Simulation summary

hybrid DFT (HSE06) run on copper zinc silicon selenide (Cu2ZnSiSe4) (No. 31), ε_biax = +1% in the (010) plane finished: distance from zinc to the furthest atom in its first coordination sphere = 2.528 Å, perpendicular strain ε_⊥ along the (010) normal = -0.798 %